| Compound | Symmetry | Case | Functional | Remark | Result | experiment |
|---|---|---|---|---|---|---|
| Ca5Ge3O11 | P-1 | O 1s core level, reference: IrO2, in space group 136 | r2SCAN meta-GGA | - | binding energy from the valence band top 528.45 eV; binding energy shift -1.55 eV; initial state part of the shift -3.63 eV; screening part of the shift 2.08 eV | - |
| trigonal Cs3Na2LaBr9 | P-3m1, trigonal | - | HSE06 hybrid DFT | - | computed gap of one spin 5.62 eV | - |
| Ti3Pt2NiSi3 | P3m1 | +1% uniaxial strain along [11-20] | DFT (PBEsol) | - | volume 15.8 Å³/atom | - |
| hexagonal YbPt3B2 | P6/mmm, hexagonal | - | r²SCAN-L | - | density of states within about 0.2 eV of the Fermi level 0.290 states/eV per atom | - |
| trigonal MoCoGaC | P-3m1, trigonal | - | DFT (PBEsol) | - | volume 11.6 Å³/atom | - |
| cubic Ag(110) on orthorhombic Ag2SO4(011), coincidence cell 2 | - | - | r²SCAN+rVV10 | - | shortest distance across 2.40 Å; interface dipole -1.20 eV | - |
| tetragonal HgZnGeS4(100) surface | I-4, tetragonal | - | r2SCAN meta-GGA | - | surface energy 0.57 J/m2 | - |
| orthorhombic Y6Co2Au | Immm, orthorhombic | - | r2SCAN meta-GGA | - | mean Bader charge (Y) 1.09 e; mean Bader charge (Co) -1.95 e; mean Bader charge (Au) -2.68 e | - |
| rhombohedral Na4TbY3Te8 | R-3m, rhombohedral | - | HSE06 hybrid DFT | 4f levels left out | computed band gap 1.81 eV | - |
| tetragonal nickel metavanadate (NiV2O6) | P42/mnm, tetragonal | - | r²SCAN+U | - | magnetic moment 0.00 μB/atom | - |
| HfZn2 on diamond(001) | - | - | r²SCAN with HSE06 band edges | this method failed its lab check | electron barrier 4.19 eV; hole barrier 1.11 eV | - |
| melt-quenched amorphous Ge20Te50Se25S5 | - | - | r²SCAN+rVV10 | a learned potential made the glass; this method failed its lab check; its conductivities tend to be low | Allen-Feldman thermal conductivity (600 K) 0.124 W/(m K) | - |
| tetragonal Na6ZrO5 | I4mm, tetragonal | - | r2SCAN meta-GGA | - | electron effective mass 0.48 m_e | - |
| orthorhombic MgP8N14 | Cmcm, orthorhombic | - | r2SCAN meta-GGA | - | energy above hull 0.0 meV/atom; cohesive energy 4.76 eV/atom; density 3.16 g/cm³ | - |
| monoclinic CuGaOS | P21/c, monoclinic | H_i, in the growth that favours it most | r²SCAN with HSE06 band edges | - | formation energy with Fermi level at valence band top (charge +1) 1.24 eV; formation energy with Fermi level at valence band top (charge -1) 2.72 eV | - |
| rhombohedral Ta5Ni8(10-11) surface | R-3m, rhombohedral | 12.2 Å film | optB88-vdW | doubtful: it includes the strain energy of another functional's geometry | surface energy 2.85 J/m2 | - |
| tetragonal Ti2Ru3Ga(101) surface | P4/mmm, tetragonal | 11.5 Å film | r2SCAN meta-GGA | - | density of states within about 0.2 eV of the Fermi level 0.461 states/eV per atom | - |
| monoclinic SrZnB2O5 | C2, monoclinic | - | r2SCAN meta-GGA | - | bulk modulus 68 GPa | - |
| tetragonal YZr2N3 | I4/mmm, tetragonal | -0.5% biaxial strain in the (001) plane | DFT (PBEsol) | - | lowest optical phonon at the zone centre (negative if imaginary) 177.7 cm⁻¹ | - |
| hexagonal tungsten disulfide (WS2) | P-62c, hexagonal | - | DD-r²SCANH with spin-orbit coupling | - | computed band gap 1.78 eV | WS2 (2H, P63/mmc): band gap 1.35 eV (single crystal, 300 K, indirect, optical absorption) |
| tetragonal FePd6Te | P4/mmm, tetragonal | - | r2SCAN meta-GGA | - | interband ε2 (3 eV) 12; interband ε2 (5 eV) 5.2 | - |
| rhombohedral Y5Hf3N8 | R-3m, rhombohedral | neutral Hf_i, 32-atom cell, from the pure elements | PET-MAD-S 1.6 (machine-learned potential) | - | formation energy 11.77 eV | - |
| Ni2In-type calcium hydride | - | started as Cmcm | TPSS | - | energy relative to the Pnma structure 52.08 meV/atom | - |
| CaAu2O4 | I41/a | Co on Ca's site | r²SCAN with HSE06 band edges | - | unpaired electrons (charge +1) 4; unpaired electrons (charge 0) 3 | - |